Computed values

Calculations on Sr4Tl2N [I41/amd] with DFT-r2SCAN yield a volume of the conventional unit cell (Z = 4) of 839.2 Å³.

With r2SCAN+rVV10, we obtain for Ag2CdSnSe4 [I-4] a unit cell volume of 441.1 Å³ and a number of atoms in the cell of 16.